Computed values

CdS in P6₃mc, F_S center, on the 2a site, fractional coordinates 0, 0, 0.13 by r²SCAN+rVV10 with HSE06 band edges (remark: further charges may be stable) → (1+/1-) charge transition level above the VBM 2.01 eV, (1+/1-) charge transition level below the CBM 0.16 eV
Cl in Pbca by HSE06+BSE → Eb^exc of the direct-exciton ground state 1.587 eV
Sr₂Zn₃Ge in Cm by DFT (r2SCAN) → transport spin polarisation Pt (negative for minority spin) 0.00 %, minimum plasma frequency over all directions 2.71 eV, ωp (maximum over directions) 3.93 eV, bulk resistivity times mean free path, ρ0λ 23.0 10⁻¹⁶ Ω m², resistivity × electron MFP, best axis 18.4 10⁻¹⁶ Ω m², resistivity scaling figure of merit ρ0 × λ (worst axis) 33.7 10⁻¹⁶ Ω m²
Rb₄CrSe₄ in P4₂/nmc by r²SCAN+rVV10 → formation energy relative to the convex hull 3 meV/atom, crystal binding energy relative to isolated atoms 3.15 eV atom⁻¹, crystal density 3.71 g/cm³
gallium phosphide (110) (F-43m)/bismuth oxyselenide (103) (I4/mmm) interface by r²SCAN+rVV10 with HSE06 band edges → band offset VBM(GaP) − VBM(Bi₂O₂Se) 0.48 eV
La₂YScO in P4/mmm by r²SCAN+rVV10 → formation enthalpy -1.27 eV atom⁻¹
LiPtIn2 in Fm-3m by DFT (r2SCAN) (remark: metallic, and in good metals electrons carry most of the heat) → κel at room temperature from the Wiedemann–Franz relation 81 W m⁻¹ K⁻¹, ratio of bulk to shear moduli (K/G) 3.00, longitudinal speed of sound 3.77 km/s, vt 1.81 km/s, Debye-averaged speed of sound 2.03 km/s, Debye temp. 233 K, minimum lattice contribution to the thermal conductivity 0.61 W m⁻¹ K⁻¹
YPS₄ in P2₁/c by r²SCAN+rVV10 → density of states effective mass of holes 2.4 m_0, effective DOS Nv (T = 300 K) 9.6e+19 cm⁻³, VB1–VB2 splitting 0.03 eV
Be8BPO6N4 in P21 by r²SCAN+rVV10 → crystal density 3.16 g/cm³, formation energy with respect to competing phases 23 meV/atom, crystal binding energy relative to isolated atoms 6.16 eV atom⁻¹
InAs₃O₉ in P2₁/c by derived from HSE06, and from the study of self-trapping (r²SCAN, with the carrier's self-interaction removed), with any spin-orbit correction → calculated Eg (incl. any SOC shift) − STH level depth 2.26 eV
BiAl₀.₂₅Ga₀.₇₅O₃/Ba₀.₅Ca₀.₅SnO₃ interface (substrate: K₀.₅Ag₀.₅Ta₀.₅Sb₀.₅O₃(001)) by a dielectric-dependent hybrid + spin-orbit coupling (remark: this method failed a lab check: barrier for electrons) → band offset CBM(Ba₀.₅Ca₀.₅SnO₃) − CBM(BiAl₀.₂₅Ga₀.₇₅O₃) -0.418 eV
MgBeSe₂ in I-42d, electrons as charge carriers by HSE06 + spin-orbit coupling → peak relaxation-time-normalized power factor at room temperature 7.2 ×10¹⁰ W/(m K² s), peak relaxation-time-normalized power factor at 600 K 23 ×10¹⁰ W/(m K² s), peak relaxation-time-normalized power factor at 900 K 43 ×10¹⁰ W/(m K² s)